Na2AcLuTe4 (space group P2/m) / MACE-MPA-0+D3(BJ) (machine-learned potential) / unit cell volume (Z = 1) 253.1 Å³
hafnium nickel antimonide (Hf3Ni3Sb4) (space group Amm2, No. 38) / r2SCAN+rVV10 / unit cell volume 421.0 Å³ / number of formula units Z 2
magnesium zinc oxide (MgZnO2) (space group P3m1, No. 156) / DFT (PBE) / unit cell volume 49.12 Å³ / number of formula units Z 1
MnBSn (space group P21/m) / HISS / unit cell volume 76.48 Å³ / number of formula units Z 2
InN (space group F-43m) / DFT (PBEsol) / unit cell volume (Z = 4) 124.2 Å³
intermetallic Zr2Pt3In2 (space group R-3m, No. 166) / DFT (PBEsol) / unit cell volume (hexagonal axes) 413.2 Å³ / number of formula units Z 3
tetragonal Cu3AsS4 / hybrid DFT (HSE06) / unit cell volume 295.2 Å³ / number of formula units Z 2 / volume per atom 18.45 Å³
barium titanium ruthenium oxide (Ba2TiRuO6) (space group Fm-3m, No. 225) / optB86b-vdW / unit cell volume 515.6 Å³ / number of atoms in the cell 40
yttrium iron silicide (YFeSi) (space group P4/nmm, No. 129) / SevenNet-0 (machine-learned potential) / unit cell volume (6 atoms) 106.7 Å³ / volume per atom 17.78 Å³
intermetallic Mn7Ni17Sn8 (space group Fm-3m, No. 225) / DFT (r2SCAN) / volume of the conventional unit cell (Z = 4) 1731 Å³ / volume per atom 13.52 Å³
tantalum tungsten titanium sulfide (TaWTi2S8) (space group P3m1, No. 156) / rVV10 / unit-cell volume (12 atoms) 234.8 Å³
intermetallic CoPtPdNi (space group Pmmm, No. 47) / DFT (PBEsol) / unit cell volume (Z = 1) 51.07 Å³ / volume per atom 12.77 Å³
rock-salt NaBr (space group Fm-3m) / PET-OMAD-S (machine-learned potential) / volume of the unit cell (Z = 4) 208.9 Å³ / volume per atom 26.11 Å³
cadmium iridium fluoride (CdIrF6) (space group R-3, No. 148) / r2SCAN+D3(BJ) / unit cell volume (hexagonal axes) 327.6 Å³ / number of formula units Z 3
MgSc3S (space group Cmmm) / DFT (PBEsol) / unit cell volume (20 atoms) 445.8 Å³
copper cobalt aluminum oxide (Cu3CoAl2O6) (space group C2/m, No. 12) / DFT (r2SCAN) / unit-cell volume (24 atoms) 236.2 Å³
intermetallic FeGa3 (space group P4_2/mnm, No. 136) / PET-OMat-S (machine-learned potential) / cell volume V (Z = 4) 257.2 Å³
yttrium rhodium telluride (Y5Rh2Te2) (space group Cmce, No. 64) / r2SCAN+rVV10 / unit cell volume 928.4 Å³ / number of atoms in the cell 36
intermetallic Hf2TaMoNb2 (space group Imma, No. 74) / DFT (PBEsol) / unit-cell volume 439.7 Å³ / number of formula units Z 4 / volume per atom 18.32 Å³
palladium nickel silicide (PdNiSi) (space group P6_3/mmc, No. 194) / PET-OMat-S (machine-learned potential) / unit cell volume 76.09 Å³ / number of formula units Z 2 / volume per atom 12.68 Å³
intermetallic TiIr2 (space group Pnma, No. 62) / PET-MAD-S 1.6 (machine-learned potential) / conventional cell volume 174.7 Å³ / number of atoms in the cell 12
YAlO3 (space group R3m) / MACE-MPA-0+D3(BJ) (machine-learned potential) / conventional cell volume (hexagonal axes, 30 atoms) 366.5 Å³
C8O4Se2 (space group Pca2_1, No. 29) / rVV10 / unit-cell volume 833.4 Å³ / number of atoms in the cell 56
intermetallic NdCoGa5 (space group P4/mmm, No. 123) / DFT (r2SCAN) / unit cell volume (Z = 1) 124.2 Å³